DFT results

compound & theory & result \\
\hline
P4/nmm HfSiS(001) on Fd-3m MgIn2S4(100) & r2SCAN+rVV10 & shortest distance across 2.90 Å; interface dipole -1.14 eV \\
cubic Rh(111) deposited on orthorhombic SiB3(110) & r2SCAN+rVV10 & shortest distance across 2.04 Å; interface dipole 1.07 eV \\
P6/mmm MgB2(10-10) on Immm LiC(101) & r2SCAN+rVV10 & shortest distance across 1.52 Å; interface dipole 2.53 eV \\
cubic Au(111) deposited on cubic ZnSe(111)B, coincidence cell 4 & r2SCAN+rVV10 & shortest distance across 2.46 Å; interface dipole 0.179 eV \\
I41/amd Sn(100) on R-3m SrNiF6(11-20) & r2SCAN+rVV10 & shortest distance across 2.03 Å; interface dipole -3.43 eV \\
Pm-3n Nb3Sn(100) on Pm-3m CsPbF3(100) & r2SCAN+rVV10 & shortest distance across 2.01 Å; interface dipole 0.0312 eV \\
cubic GaP(100) deposited on orthorhombic BiInO3(100) & r2SCAN+rVV10 & shortest distance across 1.63 Å \\
tetragonal FePt(101) deposited on orthorhombic Si2N2O(110) & r2SCAN+rVV10 & shortest distance across 1.95 Å; interface dipole -0.48 eV \\